Compound; Symmetry; Theory; Result
TaGa3; I4/mmm; DFT-PBE; "cell volume 129.8 Å³; number of atoms in the cell 8; volume per atom 16.23 Å³"
Al2 Cu4 Hf1 Ti1; P-6m2; DFT-r2SCAN; "cell volume 115.2 Å³; number of formula units Z 1"
In1 O2 Rb1; I-42d; DFT-PBE; "cell volume (16 atoms) 323.4 Å³; volume per atom 20.21 Å³"
B1 Ga2 N4 Y1; Pm; PET-OMAD-S (machine-learned potential); cell volume (8 atoms) 88.84 Å³
gamma-TeO2; P212121; DFT-r2SCAN; "cell volume 190.3 Å³; number of atoms in the cell 12"
Sb3 Se17 W10; Pm; r²SCAN+rVV10; "cell volume (30 atoms) 636.3 Å³; volume per atom 21.21 Å³"
Hf1 Rb2 Sc2 Te6; C2/m; r²SCAN+rVV10; "cell volume 781.0 Å³; number of atoms in the cell 22"
Cu3 Li3 Pd4; P-6m2; DFT-r2SCAN; "cell volume 132.2 Å³; number of atoms in the cell 10"
Sr2In3GaS8; P222; PET-MAD-S 1.6 (machine-learned potential); "cell volume 359.1 Å³; number of atoms in the cell 14"
HfSnO4; P21/c; DFT-r2SCAN; "cell volume 147.6 Å³; number of atoms in the cell 12"
B2 Mo1 P2 Ta2 W3; Pm; DFT-PBE; "cell volume 133.7 Å³; number of formula units Z 1"
CoPdSi2; P21; DFT-PBEsol; "cell volume 98.01 Å³; number of atoms in the cell 8; volume per atom 12.25 Å³"
Cr12 Fe2 Ru1; I4/m; DFT-PBEsol; "cell volume 336.2 Å³; number of formula units Z 2"
MnGeTeO6; Pna21; r²SCAN+U+rVV10; "cell volume 426.2 Å³; number of formula units Z 4"
Co1 Fe1 Hf1 Ni1; Pmm2; MACE-MPA-0 (machine-learned potential); "cell volume 55.38 Å³; number of formula units Z 1"
Hg8 S3 Se6 Te3 Zn4; Cm; PET-MAD-S 1.6 (machine-learned potential); "cell volume 1328 Å³; number of atoms in the cell 48; volume per atom 27.67 Å³"